{"formula": "potassium silver antimonide (K₂AgSb)", "sg": "Cmcm", "case": "Sn atom occupying a Sb lattice site (Sn(Sb)), in the growth environment that most promotes this defect", "xc": "r2SCAN+rVV10 with HSE06 band edges", "formation energy with the Fermi level at midgap [eV]": 0.62}
{"formula": "BaAlBO₃F₂", "sg": "P-62c", "case": "F monovacancy (V(F)), in the growth environment that most promotes this defect", "xc": "r2SCAN with HSE06 band edges", "remark": "further charges may be stable", "formation energy with the Fermi level at midgap [eV]": -0.03}
{"formula": "CaLi₂GeO₄", "sg": "I-42m", "case": "La atom occupying a Ca lattice site (La(Ca)), in the growth environment that most promotes this defect", "xc": "r2SCAN with HSE06 band edges", "formation energy with the Fermi level at midgap [eV]": -0.29}
{"formula": "barium magnesium tantalum oxide (Ba₃MgTa₂O₉)", "sg": "P-3m1", "case": "N atom occupying an O lattice site (N(O)), 3e site at (0.5, 0, 0), most favorable growth conditions for the defect", "xc": "r2SCAN with HSE06 band edges", "formation energy with the Fermi level at midgap [eV]": 1.31}